According to hybrid DFT (HSE06), Zn10Pd3O16 [#47] has a calculated least direct gap of 3.01 eV, a calculated band gap with spin-orbit coupling of 2.96 eV, a density of 6.52 g/cm³ and an energy above competing phases of 94 meV/atom.

At the DFT (r2SCAN) level, NiMnSe3 [R-3] shows a volume of 19.0 Å³/atom.

According to r2SCAN + spin-orbit coupling, n-type carriers in SrBi2F8 [#12] has a Seebeck coefficient at 600 K (doping 1e+18 per cm³) of -784 μV/K, a Seebeck coefficient at 600 K (doping 1e+19 per cm³) of -585 μV/K, a Seebeck coefficient at 600 K (doping 1e+20 per cm³) of -387 μV/K and a Seebeck coefficient at 600 K (doping 1e+21 per cm³) of -188 μV/K.

At the r2SCAN+U+rVV10 shifted to the HSE06 gap level, Ni5(TeO3)4Br2 [#15] shows an onset of direct absorption at 1 per μm of 4.20 eV, a calculated onset above band gap of 0.26 eV, an onset of direct absorption at 10 per μm of 4.52 eV, a direct absorption at 589 nm of 0.00 per μm and an efficiency of an ideal solar cell 0.5 μm thick by direct absorption of 0.0 %.

According to r2SCAN+rVV10, C2Cl6 [#62] has a hole mass (along b) of 1.3 m_e, a hole mass (along c) of 7.4 m_e and a hole mass (along a) of 11 m_e.

At the DFT (r2SCAN) level, Hf4Au2CN [#164] shows a bulk modulus of 179 GPa.

According to r2SCAN+rVV10, C14H8Mn2N2O10 [P21/c] has a formation energy of -0.71 eV/atom.

At the r2SCAN with HSE06 band edges level, HfSi2 on a Si(100) substrate, with Sc segregation (remark: this method failed its lab check) shows an electron barrier of 0.36 eV and a hole barrier of 0.76 eV.

At the DFT (r2SCAN) level, ZrNb3Mn8 [Cm] shows a log moment slope with log volume of 1.60 and a hydrostatic bulk modulus of 98.3 GPa.

At the DFT (r2SCAN) level, Y3Mg2VS8 [#166] shows a distance to the next valence band of its spin of 0.06 eV.

At the DFT-PBEsol level, Zn5HgO6 [C2/m] shows a lowest optical phonon at the zone centre (negative if imaginary) of 15.96 cm⁻¹.

According to DFT (r2SCAN), the (210) face of trirutile CuTa2O6 (remark: may be polar) has a surface energy of 1.15 J/m2.

At the DFT (r2SCAN) level, ZnPt3O6 [#65] shows a formation energy of -0.85 eV/atom.

At the DFT (r2SCAN) level, HfWTi3C5 [R3m] shows a density of 8.824 g/cm³, a mean distance to the nearest neighbour of 2.187 Å, a lattice constant a of 3.110 Å, a lattice constant c of 38.14 Å and a mean distance from the Hf site to its 6 nearest neighbours of 2.263 Å.

According to DFT (r2SCAN), Ba2MgGa3Al4 [#115] has a plasma frequency of 3.18 eV, a rms Fermi velocity of 6.42 ×10⁵ m/s, a resistivity times mean free path of 34.0 ×10⁻¹⁶ Ω m², a lowest plasma frequency of 1.43 eV, a highest plasma frequency of 3.76 eV and a resistivity times mean free path along best axis of 25.0 ×10⁻¹⁶ Ω m².

At the r2SCAN+U+rVV10 level, C12H24Cl2N4NiO18Sr2 [#2] shows a mean electron effective mass of 32.00 m_e.

According to r2SCAN+U, CaV2O4 [#1] has a bulk over shear modulus of 3.87, a longitudinal sound speed of 7.11 km/s, a transverse sound speed of 3.12 km/s, a mean sound speed of 3.52 km/s, a Debye temperature of 457 K and a minimum lattice thermal conductivity of 1.4 W/(m K).

At the r2SCAN+rVV10 level, InBr [#141] shows a mean electron effective mass of 0.28 m_e.

At the DFT (r2SCAN) level, AuIn6Sn2 [P-62m] shows a mean interband ε2 from 800 to 2500 nm of 85.

At the DFT (r2SCAN) level, La3Rh2Ge4 [C2/m] shows a calculated band gap of 0.00 eV.

At the hybrid DFT (HSE06) level, Sr8As5P [I-4] shows a calculated band gap of 0.00 eV.

At the r2SCAN+rVV10 level, C6H8FeN4O3 [#2] shows an energy above hull of 391 meV/atom, a cohesive energy of 4.60 eV/atom and a density of 1.83 g/cm³.

According to r2SCAN+rVV10, Y3GaO6 [#36] has a formation energy of -3.51 eV/atom.

At the hybrid DFT (HSE06) level, Ag2CuPS4 [#82] shows a calculated band gap of 2.40 eV.

At the hybrid DFT (HSE06) level, Ca8Cu3In4N5 [#71] shows a calculated band gap with spin-orbit coupling of 0.00 eV.

According to DFT (r2SCAN), SiO2 [#122] has a rms displacement along one axis (O, 0 K) of 6.0 pm, a rms displacement along one axis (O, 300 K) of 10.6 pm, a rms displacement along one axis (Si, 0 K) of 4.3 pm and a rms displacement along one axis (Si, 300 K) of 7.9 pm.

At the DFT (r2SCAN) level, Ta5Ga2N [#139] shows a calculated band gap of 0.00 eV.

According to DFT (r2SCAN), SrPd8Ga4 [#139] has a plasma frequency of 4.20 eV, a rms Fermi velocity of 5.84 ×10⁵ m/s, a resistivity times mean free path of 17.1 ×10⁻¹⁶ Ω m², a lowest plasma frequency of 4.15 eV, a highest plasma frequency of 4.22 eV and a resistivity times mean free path along best axis of 16.7 ×10⁻¹⁶ Ω m².

According to r2SCAN+rVV10, Ga3Se4 [#215] has a unscreened plasma energy of free electrons of 3.58 eV, a lowest plasmon of 1.38 eV, a width of clear window above plasmon of 0.00 eV, a sunlight absorbed by an opaque piece of 66 %, a daylight through a 10 nm film of 93 % and a mean interband ε2 from 800 to 2500 nm of 3.3.

According to DFT (r2SCAN), ordered Ta0.5Nb1.5Ni [#42] has a field gradient Vzz (Ta) of -11.3 ×10²¹ V/m², a field gradient's asymmetry (Ta) of 0.64, a quadrupole coupling size (Ta) of 864 MHz, a highest NQR line (Ta) of 177 MHz, a field gradient Vzz (Ni) of 2.32 ×10²¹ V/m² and a field gradient's asymmetry (Ni) of 0.05.

At the a photodiode's simulation (drift-diffusion, with HSE06's gap and AMSET on r2SCAN's bands) level, GeBrF [#62] (wavelength: 200, thickness: 2000, diameter: 50, bias: 3, gap: HSE06, bands: semilocal) shows a photodiode bandwidth of 0.54 GHz, a quantum efficiency at 200 nm of 100 %, a bandwidth-efficiency product of 0.54 GHz and a saturation current density of 81.3 A/cm².

At the DFT (r2SCAN) level, AgZnInF6 [#163] (at T = 300 K) shows a lattice thermal conductivity within one 100 nm grain (a) of 1.4 W/(m K), a lattice thermal conductivity within one 100 nm grain (b) of 1.4 W/(m K) and a lattice thermal conductivity within one 100 nm grain (c) of 0.82 W/(m K).